CrSCl in #59 by spin-polarised G₀W₀@HSE06 → energy of the lowest unoccupied d state relative to the CBM (G0W0 on HSE06) 0.00 eV